With r²SCAN+rVV10 with HSE06 band edges, we obtain for a film of Pd4Se(100) on As2Te3(001) (remark: this method failed a lab check: a barrier's change between two metals on one substrate) a Schottky barrier Φ_n of 0.18 eV and a Schottky barrier Φ_p of 0.48 eV.
With r²SCAN+rVV10, we obtain for CdHfCl6 (P-31c) a V_zz at the Cd nucleus of 1.48 ×10²¹ V/m², a η_Q(Cd) of 0.00, a V_zz at the Hf nucleus of -0.44 ×10²¹ V/m², a η_Q(Hf) of 0.00, an abs(C_Q) for Hf of 35.9 MHz and a frequency of the uppermost Hf NQR line of 7.69 MHz.
With EAM (force field), we obtain for TiCu2Al4 (R3m) a bulk modulus B of 80 GPa.
Calculations on a missing cadmium atom in MgHg2Cd2Te5 (No. 119) with r²SCAN+rVV10 with HSE06 band edges (remark: further charges may be stable) yield a transition level (0/2+) above E_v of 0.17 eV, a transition level (0/2+) below E_c of 0.88 eV, a transition level (2-/0) above E_v of 0.19 eV and a transition level (2-/0) below E_c of 0.85 eV.
Calculations on Rb3Y3HfS8 (No. 166) with HSE06 hybrid DFT yield a calculated band gap of 2.90 eV.
With r²SCAN+rVV10, we obtain for I4/m Nb5Se4(110) on P-3m1 BaMg2Bi2(0001) a minimum atom–atom distance between film and substrate of 2.57 angstrom.
Calculations on Ca3Ag2Al7 (No. 166) with r2SCAN meta-GGA yield an elastic stiffness constant C11 of 128 GPa, an elastic stiffness constant C12 of 36.0 GPa, an elastic stiffness constant C13 of 38.1 GPa, an elastic stiffness constant C33 of 147 GPa, an elastic stiffness constant C44 of 45.7 GPa and an elastic stiffness constant C14 of -3.2 GPa.
With r²SCAN+rVV10, we obtain for bismuth oxyfluoride (No. 62) a modulus of rigidity of 34.6 GPa, a Young's modulus of 90.6 GPa, a lateral contraction ratio ν of 0.31, a density of 9.49 g cm⁻³, a modulus of hydrostatic compression of 77.9 GPa and a Ranganathan–Ostoja-Starzewski anisotropy index of 0.66. Experimentally, BiOF (E0_1 type, P4/nmm) has a density of 9.1 g/cm³.
Calculations on ordered In0.5Al0.5Se (No. 15) with r²SCAN+rVV10 yield a bulk modulus B of 25 GPa.
With r²SCAN+rVV10, we obtain for PbSnBrCl3 (No. 63) a m*_e (∥ layers) of 0.28 m₀, a m*_DOS (electrons) of 2.0 m₀, an effective density of states at the conduction band edge at room temperature of 7.2e+19 cm^-3, an energy difference between the first and second conduction bands of 0.99 eV, a m_h of 0.73 m₀ and an effective mass of holes within the layers of 0.49 m₀.
With r2SCAN meta-GGA, we obtain for Mg3SiO4F2 (Pnma) a centre of the most intense infrared absorption band of 882 cm^-1, an integrated intensity of the strongest infrared absorption band of 636 km/mol, a ΣI_IR of 4898 km/mol and a maximum polar LO phonon wavenumber of 1057 cm^-1.
With r²SCAN+rVV10, we obtain for Fd-3m Si(111) on I41/amd ScPO4(100) a minimum atom–atom distance between film and substrate of 1.83 angstrom.
With r2SCAN meta-GGA, we obtain for tellurium trioxide (No. 52) (at a temperature of 300 K) an ω at 50% κ_ph accumulation of 57 cm^-1 and an ω at 90% κ_ph accumulation of 140 cm^-1.
Calculations on (101)-oriented TiSi contact on (001)-oriented silicon, with antimony substituted for silicon at the interface (areal density 1.69 × 10¹⁴ cm⁻²) with r2SCAN meta-GGA (remark: a nearly equal site gives another shift; an idealized interface; this method failed its lab check) yield an n-type SBH of 0.10 eV and a p-type Schottky barrier height of 0.68 eV.
Calculations on SrBi2HfO6 (No. 146) (6 GPa) with r²SCAN+D3(BJ) yield a V/N of 14.5 Å³ per atom.
Calculations on Nb2Ni3Pd3 (No. 11) with r2SCAN meta-GGA yield a V/N of 13.8 Å³ per atom.
Calculations on Ca3Ga2Sn2SiO12 (No. 142) (at a temperature of 600 K) with r2SCAN meta-GGA yield a median mean free path of heat carriers of 25 nm, a median phonon group velocity (heat-carrying modes) of 3.5 km s⁻¹ and a median lifetime of heat-carrying phonons of 5.9 ps.
With r2SCAN meta-GGA, we obtain for Heusler Co2MnSi (Fm-3m) (at 300 K) (remark: metallic, and in good metals electrons carry most of the heat; the lattice part leaves out scattering by electrons, so may be too high) an electronic contribution to the thermal conductivity (WF law, PBEsol, 300 K) of 67 W m-1 K-1, a κ_lat of 32 W m-1 K-1, a lattice thermal conductivity κ_l in the absence of isotopic disorder of 32 W m-1 K-1, a lattice thermal conductivity at a crystallite size of 100 nm of 22 W m-1 K-1, a lattice thermal diffusivity α_L of 9.5 mm²/s, an isochoric volumetric heat capacity of 3.32 MJ/(m³ K) and a heat-capacity-weighted relative anharmonic linewidth (% of phonon frequency) of 0.35. Experimentally, it has a thermal conductivity of 79 W/(m K) (300 K, total).
With vdW-DF3-opt1, we obtain for BaZn3Al4 (No. 123) a D(E) averaged from about 0.2 eV below to about 0.2 eV above E_F of 0.352 states/eV per atom.
Calculations on Ta vacancy in wolframite InTaO4 (P2/c) with HSE06 hybrid DFT yield a transition level (5-/2-) above E_v of 2.98 eV and a transition level (5-/2-) below E_c of 2.32 eV.
Calculations on Zr4HfSiN2 (P-6m2) (+2.4% biaxial strain in the (0001) plane) with r2SCAN meta-GGA yield a strain along the (0001) plane normal of -1.636 %.
Calculations on the Pb2OClF(010)/Sb2S3(100) heterointerface with r²SCAN+rVV10 with HSE06 band edges yield a band offset VBM(Pb2OClF) − VBM(Sb2S3) of -1.38 eV and a band offset CBM(Pb2OClF) − CBM(Sb2S3) of 0.17 eV.
With DFT (PBEsol), we obtain for the (100) surface of CoNiSi2 (P21) (4.4 Å film) a D(E) averaged from about 0.2 eV below to about 0.2 eV above E_F of 0.538 states/eV per atom.
With r²SCAN+rVV10 with HSE06 band edges, we obtain for the LaFeO3(100)/Ga2AsP(112) [zincblende (110)] heterointerface a band offset VBM(LaFeO3) − VBM(Ga2AsP) of -2.65 eV and a band offset CBM(LaFeO3) − CBM(Ga2AsP) of -0.75 eV.